First-principles data

Task: estimate the DFT (r2SCAN) result for tetragonal MgPd in P4/mmm (remark: metallic, and in good metals electrons carry most of the heat).
Answer: electronic thermal conductivity by Wiedemann Franz at 300 K 160 W/(m K), Debye mean of the sound speeds 2.61 km/s, highest sound speed in any direction 5.20 km/s, lowest sound speed in any direction 1.58 km/s, acoustic impedance of a polycrystal 32.9 MRayl and least lattice thermal conductivity at 300 K by Cahill's model 0.77 W/(m K)